DFT results

Calculations on Zn(i) in La18Ni12O41 in Cm with r2SCAN+U yield an effective volume of one added zinc atom of 28.0 Å3 and a ΔM_tot of the cell on adding one Zn atom of 1.7 μB.